Sc4Rh2CuAg (R-3m) by r2SCAN -> density of states at the Fermi energy 0.61 per eV per atom
Cd2Ta3O8 (C2/m) by LDA -> mean density of states in a window of roughly ±0.4 eV centred on EF 0.320 states/eV per atom
Ba3SrMg2Si4O14 (Cm) by r2SCAN -> single-crystal elastic constant C11 164 GPa, single-crystal elastic constant C12 56.6 GPa, single-crystal elastic constant C13 61.9 GPa, single-crystal elastic constant C22 162 GPa, single-crystal elastic constant C23 61.8 GPa, single-crystal elastic constant C33 137 GPa
ScFe2Ge2 (I4/mmm) by r2SCAN (remark: metallic, and in good metals electrons carry most of the heat) -> Pugh ratio (K/G) 2.25, P-wave velocity VP 5.44 km/s, transverse sound velocity 2.88 km/s, average speed of sound 3.22 km/s, Debye temperature (ΘD) 384 K, κ_min 1.0 W m-1 K-1
C14H15N5O (P-1) by r2SCAN+rVV10 -> number of electrons in occupied 2p states per C atom 2.6, carbon 2p band centre (filled states only, valence band top at zero) -5.98 eV, number of electrons in occupied 1s states per H atom 0.7, hydrogen 1s band centre (filled states only, valence band top at zero) -6.63 eV, number of electrons in occupied 2p states per O atom 4.7, oxygen 2p band centre (filled states only, valence band top at zero) -4.07 eV
substitutional O on the As site at the In0.5Al0.5As/In0.5Ga0.5As(001) interface, 1.44·10¹⁴ at./cm² by HSE06 -> bulk-to-interface segregation energy ΔE_seg (In0.5Ga0.5As bulk reference) -1.02 eV, bulk-to-interface segregation energy ΔE_seg (In0.5Al0.5As bulk reference) -0.01 eV, E(dopant in In0.5Al0.5As) − E(dopant in In0.5Ga0.5As) -1.00 eV, shift of the VBO and CBO (In0.5Al0.5As − In0.5Ga0.5As) 0.02 eV
junction between In0.5625Al0.4375As0.9375P0.0625 and InP, pseudomorphic on InP(110) by HSE06+SOC -> band offset CBM(InP) − CBM(In0.5625Al0.4375As0.9375P0.0625) -0.161 eV, band offset VBM(In0.5625Al0.4375As0.9375P0.0625) − VBM(InP) 0.207 eV, calculated bandgap of In0.5625Al0.4375As0.9375P0.0625 1.338 eV, calculated bandgap of InP 1.384 eV
LiMnP2S6 (C2) by r2SCAN+rVV10 -> E_hull 9 meV atom⁻¹, E_coh per atom 3.74 eV atom⁻¹, ρ_calc 2.64 g/cm^3
K2ThIrO6 (Fm-3m) by r2SCAN -> absolute value of the spin moment μS at the Ir site (SOC included) 1.03 μB, absolute value of the spin moment μS at the O site (SOC included) 0.14 μB
Sc3RuCo2Sn3 (P-62m), As substituting for Sn, 1 in 9 by r2SCAN -> substitutional energy -0.92 eV
Ba4CaTe5 (R-3m), +3% (0001) biaxial strain, out-of-plane dimension fixed by MVS -> calculated band gap 2.24 eV
NbFeIrPt (I-4m2) by r2SCAN -> reflectance at a wavelength of 450 nm 55 %, reflectance at a wavelength of 550 nm 57 %, reflectance at a wavelength of 633 nm 56 %, reflectance at a wavelength of 650 nm 56 %
In2Po5 (C2/m), sheet, 2 layers by TASK -> calculated band gap 1.28 eV
KCu2VSe4 (Ama2) by an optimally tuned hybrid (PBE-based, with a spin-orbit correction) -> calculated difference between the minimum direct gap and the fundamental gap with the optimally tuned hybrid functional 0.04 eV
AgZn2GaSe4 (I-42m), (110) facet, AgGaSe2-terminated, with Se beneath, from the bulk band edges by HSE06 -> surface ionization potential (IP) 6.09 eV
Ga6Al2Se5S3 (P3m1), +3% (0001) biaxial strain by HSE06+D3 -> CBM effective mass 0.19 m₀